Calculated properties

Calculations on D022 Ni3W with r2SCAN yield an E_f of -0.04 eV/atom.